First-principles data

Mn2NbTi6 [#12]
functional: DFT (r2SCAN)
imaginary part of the dielectric constant due to interband transitions at 0.5 eV: 81
imaginary part of the dielectric constant due to interband transitions at 0.75 eV: 48
imaginary part of the dielectric constant due to interband transitions at 1 eV: 35
imaginary part of the dielectric constant due to interband transitions at 1.25 eV: 31
imaginary part of the dielectric constant due to interband transitions at 1.5 eV: 33
imaginary part of the dielectric constant due to interband transitions at 2 eV: 29

Al2LaBaGe [#63]
functional: DFT (r2SCAN)
abs. cross section per particle volume (small sphere in water, 400–700 nm): 15 μm²/μm³
abs. cross section per particle volume (small sphere in water, 700–1350 nm): 5.9 μm²/μm³

MnTl3K3Br8 [#166]
functional: r²SCAN+U+rVV10
effective mass of holes in the a–b plane: 2.2 m₀
hole effective mass along c: 0.59 m₀

Cmcm NiB(010) on P42/mnm SnO2(110)
functional: r²SCAN+rVV10
shortest interatomic distance across the interface: 1.45 Å
potential step due to the interface dipole: -0.825 eV

alpha-Al2O3, (C_Al + Vac_O) complex
functional: hybrid DFT (HSE06)
remark: C_Al–v_O(+3) may not be converged; C_Al–v_O can rearrange into a lower defect
metastable (3+/2+) level relative to the valence band maximum: 3.55 eV
metastable (3+/2+) level's depth below the conduction band minimum: 4.55 eV

TiW2 [#65], lattice fixed to that of W2Mo
functional: hybrid DFT (HSE06)
DOS near EF (about ±0.2 eV): 0.861 states/eV per atom

AlBa3N3 [#176]
functional: DFT (r2SCAN)
Al quadrupolar coupling constant CQ (absolute value): 24.8 MHz
position of the highest-frequency peak in the aluminum NQR spectrum: 7.45 MHz
nitrogen electric field gradient (Vzz): -1.94 ×10²¹ V/m²
N-site field-gradient asymmetry parameter: 0.17
N quadrupolar coupling constant CQ (absolute value): 0.957 MHz
position of the highest-frequency peak in the nitrogen NQR spectrum: 0.758 MHz

Ba2Sc2(B2O5)(BO3)2 [C2/c], Ba vacancy
functional: DD-RSH-CAM
(0/−) level relative to the valence band maximum: 1.66 eV
(0/−) level's depth below the conduction band minimum: 5.99 eV
(−/2−) level relative to the valence band maximum: 2.41 eV
(−/2−) level's depth below the conduction band minimum: 5.24 eV

TaK3PoSe3 [#160]
functional: r²SCAN+rVV10
V/N: 33.9 Å³/atom

Ga2Zn8Ag [#12]
functional: DFT (r2SCAN)
remark: metallic, and in good metals electrons carry most of the heat
B/G ratio: 3.48
longitudinal acoustic velocity: 3.78 km s⁻¹
vt: 1.73 km s⁻¹
mean acoustic wave velocity: 1.94 km s⁻¹
T_Debye: 233 K
theoretical minimum κL: 0.65 W/m·K

TiMnNi2Ir2Al2 [P-4m2]
functional: DFT (r2SCAN)
reflectivity (450 nm): 50 %
reflectivity (550 nm): 54 %
reflectivity (633 nm): 55 %
reflectivity (650 nm): 55 %

Al2FeO4 [#141]
functional: r²SCAN+U
iron electric field gradient (Vzz): 19.7 ×10²¹ V/m²
Fe-site field-gradient asymmetry parameter: 0.00
aluminum electric field gradient (Vzz): -1.09 ×10²¹ V/m²
Al-site field-gradient asymmetry parameter: 0.48
Al quadrupolar coupling constant CQ (absolute value): 3.88 MHz
position of the highest-frequency peak in the aluminum NQR spectrum: 1.12 MHz